Calculated properties

Crystal; Symmetry; Functional; Result
Sc12Ni6Sb; Im-3; DFT-r2SCAN; density of states at the Fermi level with spin-orbit coupling 1.00 per eV per atom
Hf4ZnN2; Cmcm; DFT-r2SCAN; "density of states at the Fermi level with spin-orbit coupling 0.26 per eV per atom; E_coh (SOC) 6.26 eV atom⁻¹"
trigonal BiCoPtO6; P-31c, no. 163; r²SCAN+U; density of states at the Fermi level with spin-orbit coupling 0.22 per eV per atom
tetragonal MnPt5Ge; P4/mmm, no. 123; DFT-r2SCAN; density of states at the Fermi level with spin-orbit coupling 0.54 per eV per atom
Mn3Pt12Si; P4/mmm; DFT-r2SCAN; "density of states at the Fermi level with spin-orbit coupling 0.70 per eV per atom; E_coh (SOC) 5.20 eV atom⁻¹"
tetragonal CaPt2GaAl; I-4m2, no. 119; DFT-r2SCAN; density of states at the Fermi level with spin-orbit coupling 0.40 per eV per atom
monoclinic LaFePdSb2; P2_1/m, no. 11; DFT-r2SCAN; density of states at the Fermi level with spin-orbit coupling 0.39 per eV per atom
hexagonal Zr9Ta4Pt; P6_3/mmc, no. 194; DFT-r2SCAN; "density of states at the Fermi level with spin-orbit coupling 1.13 per eV per atom; E_coh (SOC) 6.27 eV atom⁻¹"
rhombohedral CrSnV3Te8; R3m, no. 160; r²SCAN+rVV10; density of states at the Fermi level with spin-orbit coupling 0.25 per eV per atom
orthorhombic Ta6W5Mo; Immm, no. 71; DFT-r2SCAN; density of states at the Fermi level with spin-orbit coupling 0.78 per eV per atom
Zr2Ta4C3P3; C2/c; DFT-r2SCAN; "density of states at the Fermi level with spin-orbit coupling 0.23 per eV per atom; E_coh (SOC) 7.18 eV atom⁻¹"
hexagonal Zr4BiSbAs2; P-6m2, no. 187; DFT-r2SCAN; density of states at the Fermi level with spin-orbit coupling 0.27 per eV per atom